First-principles data

We ran r²SCAN+rVV10 on triclinic C16H13ClFN3O2S (P-1) and found that its mean Bader charge on carbon atoms is 0.15 e, its mean Bader charge on hydrogen atoms is 0.08 e, its mean Bader charge on oxygen atoms is -1.37 e, its mean Bader charge on nitrogen atoms is -1.03 e, its mean Bader charge on sulfur atoms is 3.21 e and its mean Bader charge on chlorine atoms is -0.21 e.
When hexagonal Cu1 Ge2 In3 Y3 (P-62m) is calculated with DFT (r2SCAN), the mean Bader charge on yttrium atoms is 1.59 e, the mean Bader charge on copper atoms is -0.71 e, the mean Bader charge on indium atoms is -0.32 e and the mean Bader charge on germanium atoms is -1.55 e.
When tetragonal Bi1 Co13 La6 (I4/mcm) is calculated with DFT (r2SCAN), the mean Bader charge on lanthanum atoms is 1.05 e, the mean Bader charge on cobalt atoms is -0.34 e and the mean Bader charge on bismuth atoms is -1.80 e.
We ran DFT (r2SCAN) on orthorhombic Pd4 Sc3 Sn4 (Immm) and found that its mean Bader charge on scandium atoms is 1.57 e, its mean Bader charge on palladium atoms is -0.85 e and its mean Bader charge on tin atoms is -0.33 e.